Simulation summary

Ag6AlGa3 intermetallic (Cm) by DFT-r2SCAN → cell volume 337.6 Å³, number of formula units Z 2
V6CoPd intermetallic (Pm-3) by DFT-HSE06 → cell volume (8 atoms) 102.3 Å³
ordered Hf0.8Zr0.2S1.8Te0.2 (P3m1) by r²SCAN+D3(BJ) → cell volume 347.9 Å³, number of atoms in the cell 15
CuNi3O4 (copper nickel oxide) (Pm-3m) by DFT-r2SCAN → cell volume (8 atoms) 72.40 Å³
FeRh2 intermetallic (I4_1/amd) by DFT-r2SCAN → cell volume (Z = 8) 321.4 Å³
Ta2ReSe6 (tantalum rhenium selenide) (Cm) by optB88-vdW → cell volume 392.2 Å³, number of atoms in the cell 18, volume per atom 21.79 Å³
Er4Co4B3C (Fmmm) by MACE-MPA-0 (machine-learned potential) → cell volume 753.7 Å³, number of atoms in the cell 48
Ni6Fe4CoPt (P1) by DFT-r2SCAN → cell volume 138.0 Å³, number of formula units Z 1
Co2Sn3Te3 (cobalt tin telluride) (R32) by r²SCAN+rVV10 → cell volume (hexagonal axes, 24 atoms) 543.1 Å³
ScSn2NbO6 (R3m) by r²SCAN+rVV10 → cell volume (hexagonal axes) 410.7 Å³, number of atoms in the cell 30, volume per atom 13.69 Å³
YSc2Sb (yttrium scandium antimonide) (Cmcm) by DFT-PBEsol → cell volume 393.6 Å³, number of atoms in the cell 16
TlAg2BaTe4 (thallium silver barium telluride) (I4mm) by r²SCAN+rVV10 → cell volume (Z = 2) 485.9 Å³
ordered Cd0.5Hg0.5S (R3m) by SevenNet-0 (machine-learned potential) → cell volume (hexagonal axes, 12 atoms) 320.6 Å³
InGaAlP3 (indium gallium aluminum phosphide) (Cc) by DFT-PBE → cell volume (24 atoms) 540.9 Å³
Li2Fe11Pd3N4 (Pmmm) by DFT-r2SCAN → cell volume 225.0 Å³, number of atoms in the cell 20
InAl7N2P6 (Pmm2) by PET-OMAD-S (machine-learned potential) → cell volume (16 atoms) 287.8 Å³
ZrMo2O5 (Cmcm) by DFT-r2SCAN → cell volume 410.2 Å³, number of atoms in the cell 32
Cu2ZnHfSe4 (copper zinc hafnium selenide) (I-42m) by PET-MAD-S 1.6 (machine-learned potential) → cell volume 365.5 Å³, number of formula units Z 2
Ti2Pt (I4/mmm) by DFT-r2SCAN → cell volume (6 atoms) 95.17 Å³
WSnS4 (tungsten tin sulfide) (Cm) by rVV10 → cell volume 262.7 Å³, number of formula units Z 2
HfZr5C5 (C2/m) by DFT-r2SCAN → cell volume (Z = 2) 311.5 Å³
BaSbTe2F (C2/m) by r²SCAN+D3(BJ) → cell volume 621.1 Å³, number of formula units Z 4
Ba2SrNb2O8 (P21/c) by DFT-r2SCAN → cell volume 438.6 Å³, number of atoms in the cell 26
MgSeO4 (I-4) by DFT-PBEsol → cell volume 224.2 Å³, number of formula units Z 2